DFT results

DFT-r2SCAN gives a random solid solution of Zr(Ge0.75Si0.25)2 in Cmcm, No. 63 a V/N of 17.9 A^3/atom.